HSE12s run on SrIrAs (P63/mmc) finished: lowest optical phonon frequency at Γ (imaginary shown as negative) = 50.04 cm-1